Simulation summary

Formula & Symmetry & Case & Method & Remark & Result \\
\hline
Sr$_2$AuAs & Fm$\bar{3}$m, no. 225 & - & r²SCAN+rVV10 & - & band-gap shift per unit pressure -18.4 meV/GPa; computed derivative of the band gap with respect to ln V 0.91 eV; computed hydrostatic deformation potential of the lowest direct gap (dE/d ln V) -1.48 eV; bulk modulus −V(∂P/∂V) 49.2 GPa \\
Ge$_5$Si & R32, no. 155 & Sn$_\text{Si}$ defect, 1-in-8 replacement & HISS+SOC & - & computed largest energy gap near the Fermi level 0.794 eV; computed HOMO-LUMO gap 0.794 eV \\
Y$_2$Ag$_2$TeSe$_3$ & Cm, no. 8 & - & r²SCAN+rVV10 & - & CBM effective mass 0.49 m0 \\
Sc$_4$Ir$_7$Si$_6$ & Im$\bar{3}$m, no. 229 & - & r2SCAN & - & elastic modulus c$_{11}$ 360 GPa; elastic modulus c$_{12}$ 125 GPa; elastic modulus c$_{44}$ 126 GPa \\
Hf$_3$Ni$_4$Sb$_4$ & I$\bar{4}$2m, no. 121 & electron carriers & HSE06 + spin-orbit coupling & - & S at carrier concentration 1e+18 cm⁻³ and T = 600 K -630 μV/K; S at carrier concentration 1e+19 cm⁻³ and T = 600 K -436 μV/K; S at carrier concentration 1e+20 cm⁻³ and T = 600 K -241 μV/K; S at carrier concentration 1e+21 cm⁻³ and T = 600 K -87 μV/K \\
La$_2$RhSe & R$\bar{3}$m, no. 166 & - & MACE-MPA-0 (machine-learned potential) & - & lowest zone-center optical phonon frequency (negative if imaginary) 58.86 1/cm \\
C$_{10}$H$_{10}$O$_4$ & P$\bar{1}$, no. 2 & - & r²SCAN+rVV10 & - & formation energy relative to the convex hull 326 meV atom⁻¹; cohesive energy of the solid 4.89 eV atom⁻¹; density 1.43 g/cc \\
CaAg$_{11}$Al & C2/m, no. 12 & - & r2SCAN & - & 3d-projected local density of states at the Fermi level per eV per calcium atom 0.37; 4d-projected local density of states at the Fermi level per eV per silver atom 0.041; 3p-projected local density of states at the Fermi level per eV per aluminum atom 0.63 \\
CuPtF$_6$ & R$\bar{3}$, no. 148 & - & PBEsol+DMFT & - & maximum long-time d-shell magnetic moment in the paramagnetic phase 0.950 Bohr magnetons; highest instantaneous on-site magnetic moment of the d electrons 0.985 Bohr magnetons \\
Al$_2$ZnGeN$_4$ & I$\bar{4}$, no. 82 & - & r2SCAN & - & lowest zone-center optical phonon frequency (negative if imaginary) 202.3 1/cm \\
RbCmPo$_2$ & R$\bar{3}$m, no. 166 & - & r²SCAN+rVV10 & - & M$_{tot}$ 0.00 μB per formula unit \\
Fe$_2$AlGeSi & Pmma, no. 51 & - & r2SCAN & - & shear modulus G 97 GPa; E 232 GPa \\
LaRh$_2$GaSi & I4mm, no. 107 & - & r2SCAN & - & shear modulus G 70.0 GPa; E 176 GPa; Poisson's ratio σ 0.26; density 8.05 g/cc; bulk modulus −V(∂P/∂V) 119 GPa; elastic anisotropy index Aᵁ 0.31 \\
Ru$_2$Si(100) surface & C2/m, no. 12 & Ru termination above Si & r2SCAN & - & displacement of surface ruthenium atoms away from the middle of the slab -0.20 Å \\
V$_3$Ni$_9$Cu$_2$Zn$_2$(001) surface & P2$_1$/m, no. 11 & - & r2SCAN & - & work function φ 4.93 eV \\
C$_{10}$H$_{14}$O$_4$Pd & P2$_1$/c, no. 14 & - & r²SCAN+rVV10 & - & hole effective mass along b 0.93 m0 \\
CsKHfSe$_3$ & C2/c, no. 15 & - & r²SCAN+rVV10 & - & formation energy relative to the convex hull 24 meV atom⁻¹; cohesive energy of the solid 4.32 eV atom⁻¹; density 4.77 g/cc; spin-orbit-corrected formation energy per atom -1.571 eV atom⁻¹ \\
BaHo2CuO5 & Pnma & at 600 K & r2SCAN & - & phonon frequency at which cumulative κ$_{lat}$ reaches 50% of the total 50 1/cm; phonon frequency at which cumulative κ$_{lat}$ reaches 90% of the total 148 1/cm \\
GdBiO4 & P21/c & - & r2SCAN & - & mean combined spin moment of each Gd atom and the polarization it induces 7 Bohr magnetons \\
aluminum nitride (0001) with a niobium disilicide overlayer & - & - & r²SCAN with HSE06 band edges & this method failed its lab check & electron injection barrier 2.66 eV; hole injection barrier 2.95 eV \\
Cu$_2$HgSiSeS$_3$ & Cm, no. 8 & electron carriers & r²SCAN + spin-orbit coupling & The undoped crystal's own electrons and holes change the coefficient by 10 μV/K or more up to 10¹⁹ per cm³ at 900 K, and the second set's often at heavier doping and lower temperature too. Those values hang on the gap, and on giving electrons and holes the same relaxation time. r2SCAN usually makes a gap too narrow. HSE06 gives these bands a gap of 1.39 eV & max. power factor/τ (T = 300 K) 5.6 ×10¹⁰ W/(m K² s); max. power factor/τ (T = 600 K) 17 ×10¹⁰ W/(m K² s); max. power factor/τ (T = 900 K) 31 ×10¹⁰ W/(m K² s) \\
hexagonal lanthanum oxide & P$\bar{3}$m1, no. 164 & Al$_\text{La}$-Sr$_\text{La}$ pair & PBE0 & the host may rearrange around Al_La–Sr_La(+1) & pairing energy for Al$_\text{La}^{•}$ + Sr$_\text{La}^{×}$ -> (Al$_\text{La}$–Sr$_\text{La}$)$^{•}$ (energy cost of separating the pair) 0.47 eV \\
ordered Mg$_{0.5}$Zn$_{0.5}$Se & I$\bar{4}$2d, no. 122 & - & r2SCAN & - & bulk modulus B$_0$ 57 GPa \\
ScHf$_5$N$_6$ & C2/m, no. 12 & - & PBEsol & - & density 12.47 g/cc; energy relative to competing phases 2 meV atom⁻¹; density of states at the Fermi level 0.28 per eV per atom \\